Crystal & Symmetry & Case & Theory & Remark & Result \\
\hline
CaCd$_2$As$_2$ & P$\bar{3}$m1, no. 164 & holes & HSE06 + spin-orbit coupling & - & highest power factor over relaxation time (300 K) 6.0 ×10¹⁰ W/(m K² s); highest power factor over relaxation time (600 K) 19 ×10¹⁰ W/(m K² s); highest power factor over relaxation time (900 K) 37 ×10¹⁰ W/(m K² s) \\
SrYAgTe$_2$Se & Cmcm, no. 63 & holes & HSE06 + spin-orbit coupling & - & highest power factor over relaxation time (300 K) 5.0 ×10¹⁰ W/(m K² s); highest power factor over relaxation time (600 K) 14 ×10¹⁰ W/(m K² s); highest power factor over relaxation time (900 K) 24 ×10¹⁰ W/(m K² s) \\
hexagonal sodium antimonide & - & holes & HSE06 + spin-orbit coupling & - & highest power factor over relaxation time (300 K) 7.4 ×10¹⁰ W/(m K² s); highest power factor over relaxation time (600 K) 22 ×10¹⁰ W/(m K² s); highest power factor over relaxation time (900 K) 38 ×10¹⁰ W/(m K² s) \\
Ag4HgGe2S7 & Cc & electrons & HSE06 + spin-orbit coupling & - & highest power factor over relaxation time (300 K) 1.8 ×10¹⁰ W/(m K² s); highest power factor over relaxation time (600 K) 4.7 ×10¹⁰ W/(m K² s); highest power factor over relaxation time (900 K) 8.2 ×10¹⁰ W/(m K² s) \\
AlSb & P42/mnm & holes & r²SCAN + spin-orbit coupling & The undoped crystal's own electrons and holes change the coefficient by 10 μV/K or more up to 10¹⁸ per cm³ at 900 K, and the second set's often at heavier doping and lower temperature too. Those values hang on the gap, and on giving electrons and holes the same relaxation time. r2SCAN usually makes a gap too narrow. HSE06 gives these bands a gap of 1.12 eV & highest power factor over relaxation time (with a coefficient of at least 100 microvolt per K, 300 K) 4.1 ×10¹⁰ W/(m K² s); highest power factor over relaxation time (with a coefficient of at least 100 microvolt per K, 600 K) 13 ×10¹⁰ W/(m K² s); highest power factor over relaxation time (with a coefficient of at least 100 microvolt per K, 900 K) 29 ×10¹⁰ W/(m K² s) \\
bismuth diselenide & C2/m, no. 12 & electrons & r²SCAN + spin-orbit coupling & The undoped crystal's own electrons and holes change the coefficient by 10 μV/K or more up to 10¹⁹ per cm³ at 600 K and up to 10¹⁹ at 900 K, and the second set's often at heavier doping and lower temperature too. Those values hang on the gap, and on giving electrons and holes the same relaxation time. r2SCAN usually makes a gap too narrow. HSE06 gives these bands a gap of 0.45 eV & highest power factor over relaxation time (300 K) 5.2 ×10¹⁰ W/(m K² s); highest power factor over relaxation time (600 K) 15 ×10¹⁰ W/(m K² s); highest power factor over relaxation time (900 K) 25 ×10¹⁰ W/(m K² s) \\
KLiO & Cmce, no. 64 & electrons & r²SCAN + spin-orbit coupling & - & highest power factor over relaxation time (300 K) 2.9 ×10¹⁰ W/(m K² s); highest power factor over relaxation time (600 K) 8.0 ×10¹⁰ W/(m K² s); highest power factor over relaxation time (900 K) 14 ×10¹⁰ W/(m K² s) \\
delafossite CuRhO$_2$ & - & electrons & r²SCAN + spin-orbit coupling & The undoped crystal's own electrons and holes change the coefficient by 10 μV/K or more up to 10¹⁹ per cm³ at 900 K, and the second set's often at heavier doping and lower temperature too. Those values hang on the gap, and on giving electrons and holes the same relaxation time. r2SCAN usually makes a gap too narrow. HSE06 gives these bands a gap of 2.26 eV & highest power factor over relaxation time (300 K) 21 ×10¹⁰ W/(m K² s); highest power factor over relaxation time (600 K) 56 ×10¹⁰ W/(m K² s); highest power factor over relaxation time (900 K) 98 ×10¹⁰ W/(m K² s) \\
Sc$_3$IrC$_4$ & C2/m, no. 12 & electrons & r²SCAN + spin-orbit coupling & The undoped crystal's own electrons and holes change the coefficient by 10 μV/K or more up to 10²¹ per cm³ at 300 K, up to 10²¹ at 600 K and up to 10²¹ at 900 K, and the second set's often at heavier doping and lower temperature too. Those values, of which some even have their sign reversed, hang on the overlap, and on giving electrons and holes the same relaxation time. r2SCAN can close a real gap & highest power factor over relaxation time (300 K) 2.6 ×10¹⁰ W/(m K² s); highest power factor over relaxation time (600 K) 1.9 ×10¹⁰ W/(m K² s); highest power factor over relaxation time (900 K) 0.38 ×10¹⁰ W/(m K² s) \\
Mg3Hf2ZrN6 & C2/m & holes & HSE06 + spin-orbit coupling & - & highest power factor over relaxation time (300 K) 16 ×10¹⁰ W/(m K² s); highest power factor over relaxation time (600 K) 46 ×10¹⁰ W/(m K² s); highest power factor over relaxation time (900 K) 78 ×10¹⁰ W/(m K² s) \\
La(CN$_2$)F & Cmcm, no. 63 & electrons & HSE06 + spin-orbit coupling & - & highest power factor over relaxation time (300 K) 3.6 ×10¹⁰ W/(m K² s); highest power factor over relaxation time (600 K) 10 ×10¹⁰ W/(m K² s); highest power factor over relaxation time (900 K) 18 ×10¹⁰ W/(m K² s) \\
BaW$_2$TeO$_9$ & P2$_1$, no. 4 & electrons & HSE06 + spin-orbit coupling & - & highest power factor over relaxation time (300 K) 15 ×10¹⁰ W/(m K² s); highest power factor over relaxation time (600 K) 19 ×10¹⁰ W/(m K² s); highest power factor over relaxation time (900 K) 18 ×10¹⁰ W/(m K² s) \\
Ca$_3$Ir(CN)$_3$ & P6$_3$/m, no. 176 & electrons & r²SCAN + spin-orbit coupling & The undoped crystal's own electrons and holes change the coefficient by 10 μV/K or more up to 10¹⁸ per cm³ at 900 K, and the second set's often at heavier doping and lower temperature too. Those values hang on the gap, and on giving electrons and holes the same relaxation time. r2SCAN usually makes a gap too narrow. HSE06 gives these bands a gap of 1.43 eV & highest power factor over relaxation time (300 K) 4.1 ×10¹⁰ W/(m K² s); highest power factor over relaxation time (600 K) 11 ×10¹⁰ W/(m K² s); highest power factor over relaxation time (900 K) 20 ×10¹⁰ W/(m K² s) \\
Hg$_4$Te$_2$SeS & I$\bar{4}$2m, no. 121 & holes & r²SCAN + spin-orbit coupling & The undoped crystal's own electrons and holes change the coefficient by 10 μV/K or more up to 10¹⁹ per cm³ at 300 K, up to 10²⁰ at 600 K and up to 10²⁰ at 900 K, and the second set's often at heavier doping and lower temperature too. Those values, of which some even have their sign reversed, hang on the gap, and on giving electrons and holes the same relaxation time. r2SCAN usually makes a gap too narrow. HSE06 gives these bands no gap & highest power factor over relaxation time (300 K) 5.0 ×10¹⁰ W/(m K² s); highest power factor over relaxation time (600 K) 20 ×10¹⁰ W/(m K² s); highest power factor over relaxation time (900 K) 39 ×10¹⁰ W/(m K² s) \\
rock-salt calcium selenide & - & electrons & r²SCAN + spin-orbit coupling & - & highest power factor over relaxation time (300 K) 11 ×10¹⁰ W/(m K² s); highest power factor over relaxation time (600 K) 30 ×10¹⁰ W/(m K² s); highest power factor over relaxation time (900 K) 53 ×10¹⁰ W/(m K² s) \\
ordered W$_{0.5}$Mo$_{0.5}$S$_2$ & Cmm2, no. 35 & electrons & HSE06 + spin-orbit coupling & - & highest power factor over relaxation time (300 K) 22 ×10¹⁰ W/(m K² s); highest power factor over relaxation time (600 K) 56 ×10¹⁰ W/(m K² s); highest power factor over relaxation time (900 K) 90 ×10¹⁰ W/(m K² s) \\